mBEEF gives Rb2AgRhH6 (P-3m1, no. 164) a conduction-band effective mass of 0.78 m_e.

r²SCAN gives orthorhombic EuScO3 a conduction-band effective mass of 12.00 m_e.

r²SCAN predicts that Rb2AgRhF6 (Fm-3m, no. 225) has a conduction-band effective mass of 1.00 m_e.

r²SCAN+U gives GdCo2CmO6 (Pmc21, no. 26) a conduction-band effective mass of 1.20 m_e.